{"formula": "strontium iridium rhodium oxide SrIrRhO₆", "sg": "#162", "xc": "DFT (r2SCAN)", "remark": "doubtful", "cell volume [Å³]": 249.5, "number of formula units Z": 2, "volume per atom [Å³]": 13.86}
{"formula": "AlKSiO₄", "sg": "#82", "xc": "DFT (r2SCAN)", "cell volume [Å³]": 215.6, "number of atoms in the cell": 14, "volume per atom [Å³]": 15.40}
{"formula": "intermetallic Mn₃Zn", "sg": "#166", "xc": "DFT-PBEsol", "cell volume (hexagonal axes, 12 atoms) [Å³]": 132.8}
{"formula": "molybdenum cobalt nickel silicide Mo₂Co₃NiSi₆", "sg": "#6", "xc": "DFT (r2SCAN)", "cell volume [Å³]": 160.7, "number of formula units Z": 1, "volume per atom [Å³]": 13.39}
{"formula": "Sc12Ti12Ta8C31", "sg": "Pm-3m", "xc": "DFT (r2SCAN)", "cell volume [Å³]": 713.2, "number of atoms in the cell": 63}
{"formula": "Y3Mg3CuGe2", "sg": "P-62m", "xc": "DFT (r2SCAN)", "cell volume [Å³]": 193.3, "number of formula units Z": 1}
{"formula": "Al2TeSeAt2", "sg": "P-1", "xc": "PET-MAD-S 1.6+D3(BJ) (machine-learned potential)", "cell volume (12 atoms) [Å³]": 412.9}
{"formula": "potassium niobium nitride KNbN₂", "sg": "#19", "xc": "DFT (r2SCAN)", "cell volume [Å³]": 296.5, "number of formula units Z": 4, "volume per atom [Å³]": 18.53}
{"formula": "intermetallic Ba₂InGa₂", "sg": "#15", "xc": "DFT (r2SCAN)", "cell volume [Å³]": 642.4, "number of formula units Z": 4}
{"formula": "Sr2RhTiO6", "sg": "Fm-3m", "xc": "DFT (r2SCAN)", "cell volume (40 atoms) [Å³]": 478.0}
{"formula": "Au8Ag", "sg": "I4/mmm", "xc": "EAM (force field)", "cell volume [Å³]": 304.4, "number of formula units Z": 2}
{"formula": "magnesium cadmium mercury sulfide MgCdHg₄S₆", "sg": "#8", "xc": "DFT (LDA)", "cell volume [Å³]": 582.0, "number of atoms in the cell": 24}
{"formula": "iridarsenite (IrAs₂)", "sg": "#14", "xc": "DFT (LDA)", "cell volume (Z = 4) [Å³]": 205.3, "volume per atom [Å³]": 17.11}
{"formula": "Al₂ZrSrBa₂O₉", "sg": "#164", "xc": "MACE-MPA-0 (machine-learned potential)", "cell volume [Å³]": 193.9, "number of atoms in the cell": 15}
{"formula": "thulium iridium silicide Tm₃Ir₂Si₃", "sg": "#63", "xc": "DFT (r2SCAN)", "cell volume [Å³]": 591.0, "number of formula units Z": 4}
{"formula": "intermetallic ScTi₃", "sg": "#194", "xc": "DFT (r2SCAN)", "cell volume [Å³]": 151.1, "number of atoms in the cell": 8, "volume per atom [Å³]": 18.89}
{"formula": "intermetallic NiCu", "sg": "#187", "xc": "DFT-PBEsol", "cell volume [Å³]": 21.59, "number of formula units Z": 1}
{"formula": "Fe₂Gd₂O₃Se₂", "sg": "#139", "xc": "MACE-MPA-0 (machine-learned potential)", "cell volume (18 atoms) [Å³]": 308.6}
{"formula": "intermetallic HfNiBi", "sg": "#216", "xc": "DFT-PBEsol", "cell volume [Å³]": 235.9, "number of formula units Z": 4, "volume per atom [Å³]": 19.66}
{"formula": "wurtzite AlAs", "sg": "#186", "xc": "GFN1-xTB (tight binding)", "cell volume [Å³]": 86.76, "number of atoms in the cell": 4, "volume per atom [Å³]": 21.69}
{"formula": "intermetallic RuCuGa₂", "sg": "#123", "xc": "PET-MAD-S 1.6 (machine-learned potential)", "cell volume [Å³]": 52.91, "number of formula units Z": 1}
{"formula": "lithium manganese telluride LiMnTe₂", "sg": "#122", "xc": "DFT (r2SCAN)", "cell volume (Z = 4) [Å³]": 487.4}
{"formula": "potassium strontium rhodium fluoride KSrRhF₆", "sg": "#149", "xc": "AM05", "cell volume (9 atoms) [Å³]": 150.0, "volume per atom [Å³]": 16.67}
{"formula": "C14 YOs2", "sg": "P63/mmc", "xc": "PBE0", "cell volume [Å³]": 212.4, "number of formula units Z": 4, "volume per atom [Å³]": 17.70}
{"formula": "scandium yttrium aluminum nitride ScYAl₂N₄", "sg": "#6", "xc": "PET-OMat-S (machine-learned potential)", "cell volume (8 atoms) [Å³]": 108.0, "volume per atom [Å³]": 13.50}
{"formula": "fenaksite (FeNaKSi₄O₁₀)", "xc": "r2SCAN+U", "cell volume [Å³]": 467.8, "number of atoms in the cell": 34}
{"formula": "intermetallic RuIr₇", "sg": "#225", "xc": "DFT-PBEsol", "cell volume [Å³]": 447.6, "number of atoms in the cell": 32}
{"formula": "lithium scandium oxide LiScO₂", "sg": "#92", "xc": "rigid-ion Morse (force field)", "cell volume (Z = 4) [Å³]": 216.1}
{"formula": "intermetallic Ta₅WCo₄", "sg": "#123", "xc": "DFT-PBEsol", "cell volume [Å³]": 143.5, "number of formula units Z": 1}
{"formula": "ordered Hf₀.₅Ti₀.₅SnO₃", "sg": "#160", "xc": "DFT (r2SCAN)", "cell volume (hexagonal axes, 30 atoms) [Å³]": 402.9, "volume per atom [Å³]": 13.43}
{"formula": "indium aluminum oxide InAlO₃", "sg": "#146", "xc": "DFT-PBEsol", "cell volume (hexagonal axes, Z = 6) [Å³]": 325.9}
{"formula": "titanium platinum selenide Ti₂PtSe₆", "sg": "#12", "xc": "rVV10", "cell volume [Å³]": 418.3, "number of atoms in the cell": 18}